| crystal | symmetry | system | functional | remark | result |
|---|---|---|---|---|---|
| La4SiAs2 | I-42d | (110) surface, ending in half a plane of Si over LaAs | r2SCAN+rVV10 | - | workfunction 3.20 eV |
| Cs3GaTe4 | Imm2 | - | r2SCAN+rVV10 | - | average interband ε₂ between 800 and 2500 nm 1.3 |
| YScO2Se | P2_1/m | Se-on-O antisite defect, Wyckoff position 2e (0.97, 0.25, 0.1), at the chemical potential limit most favorable to the defect | r2SCAN with HSE06 band edges | - | ΔEf(q = +4) with the Fermi energy at the VBM 0.07 eV; ΔEf(q = +3) with the Fermi energy at the VBM 0.29 eV; ΔEf(q = +1) with the Fermi energy at the VBM 1.63 eV; ΔEf(q = 0) with the Fermi energy at the VBM 2.49 eV |
| Pb6SSe5 | C2/m | - | r2SCAN meta-GGA | - | lowest zone-center optical phonon frequency (negative if imaginary) 13.50 cm^-1 |
| Zr5O8 | R-3m | - | r2SCAN meta-GGA | - | theoretical energy gap 0.00 eV |
| Ba5Sr2MgZn2 | P4/mbm | - | r2SCAN meta-GGA | - | Sr-site Vzz 1.68 ×10²¹ V/m²; asymmetry parameter of the electric field gradient at Sr 0.95; absolute value of the nuclear quadrupole coupling constant of strontium 12.4 MHz; highest Sr NQR frequency 1.90 MHz; Mg-site Vzz -0.30 ×10²¹ V/m²; asymmetry parameter of the electric field gradient at Mg 0.42 |
| CaLaRh4Sn2 | P-6m2 | - | r2SCAN meta-GGA | - | avg. Bader charge (Ca) 1.39 e; avg. Bader charge (La) 1.49 e; avg. Bader charge (Rh) -0.86 e; avg. Bader charge (Sn) 0.27 e |
| 2H-ScCuO2 | - | under +2.25% shear between [0001] and [11-20] | DFT (PBEsol) | doubtful: differences from other cells or methods may come from unequal k-meshes, smearings or other settings | average lattice thermal conductivity at room temperature 17.64 W m-1 K-1; 300 K lattice thermal conductivity (LTC) transverse to the c axis 15.55 W m-1 K-1; κph ∥ c at room temperature 21.81 W m-1 K-1; average lattice thermal conductivity of the isotopically pure crystal at room temperature 17.98 W m-1 K-1 |
| ilmenite-type zinc tin trioxide | - | - | r2SCAN meta-GGA | doubtful | directional harmonic mean hole mass ⟨1/mh*⟩⁻¹ 2.652 mₑ |
| Rb3Rh2H9 | P63/mmc | - | r2SCAN meta-GGA | - | average Bader volume per Rb atom 29.1 Å3; average Bader volume per Rh atom 18.9 Å3; average Bader volume per H atom 10.4 Å3 |
| HfNb2Ga | Cmcm | - | r2SCAN meta-GGA | - | ρ × λ (worst axis) 18.6 ×10⁻¹⁶ Ω m² |
| SrCu2O2 | I4_1/amd | O-site vacancy | DD-RSH-CAM | further charges may be stable | E(2+/+) - E_VBM 0.44 eV; E_CBM - E(2+/+) 3.75 eV; E(+/0) - E_VBM 1.42 eV; donor ionization energy (+/0) 2.77 eV; acceptor ionization energy (0/−) 3.90 eV; E_CBM - E(0/−) 0.29 eV |
| Zr5Bi3S | P6_3/mcm | - | r2SCAN meta-GGA | - | average volume per atom 22.1 Å³ per atom |
| Fe5Co6Ga | Immm | - | r2SCAN + spin-orbit coupling | - | MAE/V 0.15 MJ/m³; magnetic anisotropy ΔE 0.012 meV per magnetic atom; anisotropy field 0.18 T; hardness parameter κ 0.21; theoretical limit of the magnetic energy product (BH)_max 271 kJ/m³; magnetic polarization J (spin only) 2.10 T |
| Pt2NiAl3 | R3m | -0.5% biaxial strain in the (11-20) plane | DFT (PBEsol) | - | density of states within about 0.2 eV of the Fermi energy 0.477 states/eV per atom; strain energy Es 0.287 meV/atom; mean biaxial stress (tension positive) -0.546 GPa |
| ZrCrB4 | Cmmm | - | r2SCAN meta-GGA | - | Zr-site Vzz -2.37 ×10²¹ V/m²; asymmetry parameter of the electric field gradient at Zr 0.38; absolute value of the nuclear quadrupole coupling constant of zirconium 10.1 MHz; highest Zr NQR frequency 2.94 MHz; Cr-site Vzz 1.82 ×10²¹ V/m²; asymmetry parameter of the electric field gradient at Cr 0.64 |